Calculated properties

crystal  space group  method  result
ScNiPdIn  F4̄3m, no. 216  r²SCAN  In 5s orbital occupancy per atom 1.2; In 5s-band center vs. EF (occupied states) -6.41 eV; In 5p orbital occupancy per atom 2.6; In 5p-band center vs. EF (occupied states) -3.00 eV
La₂MgMoO₆  P2₁/c, no. 14  r2SCAN+U  O 2p orbital occupancy per atom 4.9; normalized first moment of the occupied O 2p projected density of states about the VBM -3.47 eV
NaAg₂IrBr₈  P1̄, no. 2  r2SCAN+rVV10  Ag 4d orbital occupancy per atom 9.7; Ag 4d-band center vs. EF (occupied states) -3.32 eV; Ir 5d orbital occupancy per atom 7.5; Ir 5d-band center vs. EF (occupied states) -2.50 eV; Br 4p orbital occupancy per atom 5.3; Br 4p-band center vs. EF (occupied states) -2.60 eV
Mg₈RhSn₂  Immm, no. 71  r²SCAN  Rh 4d orbital occupancy per atom 9.0; Rh 4d-band center vs. EF (occupied states) -2.29 eV; Sn 5s orbital occupancy per atom 1.8; Sn 5s-band center vs. EF (occupied states) -7.70 eV; Sn 5p orbital occupancy per atom 4.4; Sn 5p-band center vs. EF (occupied states) -2.81 eV
Sc₂HfZr₆  C2/m, no. 12  r²SCAN  Sc 3d orbital occupancy per atom 1.8; Sc 3d-band center vs. EF (occupied states) -1.13 eV; Hf 5d orbital occupancy per atom 3.0; Hf 5d-band center vs. EF (occupied states) -1.30 eV; Zr 4d orbital occupancy per atom 3.1; Zr 4d-band center vs. EF (occupied states) -1.34 eV
IrAgIn4  I4/mcm  r²SCAN  Ir 5d orbital occupancy per atom 8.2; Ir 5d-band center vs. EF (occupied states) -2.52 eV; Ag 4d orbital occupancy per atom 9.7; Ag 4d-band center vs. EF (occupied states) -5.39 eV; In 5s orbital occupancy per atom 1.2; In 5s-band center vs. EF (occupied states) -5.49 eV
Eu2ScSbO6  Fm-3m  r²SCAN  Sb 5s orbital occupancy per atom 0.6; normalized first moment of the occupied Sb 5s projected density of states about the VBM -11.38 eV; Sb 5p orbital occupancy per atom 1.0; normalized first moment of the occupied Sb 5p projected density of states about the VBM -8.27 eV; O 2p orbital occupancy per atom 5.0; normalized first moment of the occupied O 2p projected density of states about the VBM -5.86 eV
Sr₂Pd₄InGe₃  P4̄m2, no. 115  r²SCAN  Ge 4s orbital occupancy per atom 1.5; Ge 4s-band center vs. EF (occupied states) -8.70 eV; Ge 4p orbital occupancy per atom 3.0; Ge 4p-band center vs. EF (occupied states) -2.96 eV